Zn15Os(CO3)16 in R-3, #148 by r²SCAN => unit-cell volume (hexagonal axes) 2244 Å³, number of formula units Z 3
ScZnSi in P-6m2, #187 by r²SCAN+rVV10 => unit cell volume (3 atoms) 51.18 Å³, volume per atom 17.06 Å³
Cs2Zn3S4 in Ibam, #72 by GGA-PBE => volume of the unit cell 957.6 Å³, number of formula units Z 4
Ni3Co3S8 in R-3m by r²SCAN => unit cell volume (hexagonal axes, Z = 3) 638.4 Å³
IrAlF6 in R-3 by GGA-PBEsol => conventional cell volume (hexagonal axes) 275.4 Å³, number of formula units Z 3
Mg3AuAg2 in P4/mmm, #123 by GGA-PBEsol => unit cell volume 105.3 Å³, number of atoms in the cell 6
TiYAl2O6 in P-3m1 by PET-OMat-S (machine-learned potential) => unit cell volume 110.5 Å³, number of formula units Z 1, volume per atom 11.05 Å³
Ag2PdSn in Pm by r²SCAN => unit-cell volume (8 atoms) 141.7 Å³
ZnInAl in P2_1/m, #11 by r²SCAN => volume of the unit cell 119.9 Å³, number of atoms in the cell 6
pyrargyrite Ag3SbS3 in R3c by GGA-PBEsol => unit cell volume (hexagonal axes, Z = 6) 893.6 Å³, volume per atom 21.28 Å³
chalcopyrite BeSnAs2 by r²SCANh => unit cell volume (16 atoms) 353.6 Å³
CsTlSnCl5Br in Imm2, #44 by r²SCAN => volume of the conventional unit cell (Z = 2) 558.1 Å³
Al2Si2O7 in C2/m, #12 by SevenNet-l3i5 (machine-learned potential) => unit cell volume (Z = 2) 220.9 Å³
Sc2Ti3CuSn3 in P63/mcm by GGA-PBE => unit cell volume (18 atoms) 351.5 Å³
Zr3GeO8 in P-43m, #215 by LAK => unit-cell volume 133.7 Å³, number of atoms in the cell 12
Cs7SbTe2 in Immm, #71 by r²SCAN+rVV10 => cell volume V 1069 Å³, number of formula units Z 2
Hf2Zr2S5Se3 in Pm by rev-vdW-DF2 => unit cell volume 279.5 Å³, number of atoms in the cell 12
HfNbN2 in P4/mmm, #123 by GGA-PBE => cell volume V (4 atoms) 45.00 Å³
iron diboride (FeB2) in Pmmn, #59 by r²SCAN => conventional cell volume (6 atoms) 45.35 Å³, volume per atom 7.559 Å³
Mn2ZrSe4 in Cmmm by r²SCAN+rVV10 => cell volume 313.3 Å³, number of atoms in the cell 14
TaRh3 in R-3m, #166 by r²SCAN+SOC => cell volume V (hexagonal axes, Z = 9) 519.3 Å³
Ba2CeZrO6 in P4/mmm, #123 by MACE-MPA-0 (machine-learned potential) => cell volume (10 atoms) 166.5 Å³
LaFeB in P4/nmm, #129 by revTPSS => unit cell volume 107.5 Å³, number of formula units Z 2
cubic perovskite CaHfO3 in Pm-3m by SevenNet-0 (machine-learned potential) => volume of the conventional unit cell (Z = 1) 69.12 Å³
Zn3Ni3(AsO4)4 in P2_1/c, #14 by r²SCAN+U => unit cell volume (Z = 2) 623.0 Å³
CoAuAg2 in R3m, #160 by HSEsol => unit cell volume (hexagonal axes) 191.0 Å³, number of atoms in the cell 12
PbGeSTe in Pmm2, #25 by PET-OMAD-S (machine-learned potential) => unit-cell volume 106.7 Å³, number of formula units Z 1, volume per atom 26.68 Å³
CuIn3P2Te2 in P-4m2, #115 by HISS => unit cell volume 220.3 Å³, number of atoms in the cell 8, volume per atom 27.53 Å³
cubic perovskite lead hafnium oxide by GGA-PBEsol => unit cell volume (5 atoms) 69.28 Å³, volume per atom 13.86 Å³
Heusler ScPd2Ga by r²SCAN+rVV10 => unit-cell volume (16 atoms) 251.4 Å³
RbSnGaF6 in P1, #1 by GGA-PBEsol => unit cell volume 149.2 Å³, number of atoms in the cell 9
erbium monosulfide (ErS) in Fm-3m, #225 by MACE-MPA-0 (machine-learned potential) (remark: not the ground state) => unit cell volume 163.0 Å³, number of formula units Z 4, volume per atom 20.37 Å³